Calculated properties

[r²SCAN] triclinic LiCmW2O8 in P-1, no. 2: energy above the convex hull = 0.0 meV per atom, energy of cohesion = 6.35 eV/atom, density = 8.07 g/cm³, total magnetization = 0.00 μB per formula unit, ΔEf with SOC = -2.667 eV/atom
[r²SCAN+rVV10] hexagonal K6InS4Cl in P6_3mc, no. 186: energy above the convex hull = 0.0 meV per atom, energy of cohesion = 3.30 eV/atom, density = 2.51 g/cm³
[r²SCAN+U+rVV10] CdMn2Cl6 in C2/m: energy above the convex hull = 3 meV per atom, density = 3.41 g/cm³
[r²SCAN] monoclinic Sn3GeO5 in P2_1, no. 4: energy above the convex hull = 90 meV per atom, energy of cohesion = 4.56 eV/atom, density = 5.69 g/cm³, ΔEf with SOC = -1.459 eV/atom
[r²SCAN+rVV10] triclinic C5H12CuN2O4 in P-1, no. 2: energy above the convex hull = 359 meV per atom, energy of cohesion = 4.10 eV/atom, density = 1.92 g/cm³
[r²SCAN+rVV10] orthorhombic gold aluminum telluride AuAlTe2 in Ibam, no. 72: energy above the convex hull = 7 meV per atom, energy of cohesion = 3.48 eV/atom, density = 6.80 g/cm³, ΔEf with SOC = -0.318 eV/atom
[r²SCAN] orthorhombic BiCd2O2(AsO4) in Cmc2_1, no. 36: energy above the convex hull = 0.0 meV per atom, energy of cohesion = 3.84 eV/atom, density = 7.09 g/cm³, ΔEf with SOC = -1.366 eV/atom
[r²SCAN+U+rVV10] CsCd2VCl8 in P-1: energy above the convex hull = 73 meV per atom, density = 3.52 g/cm³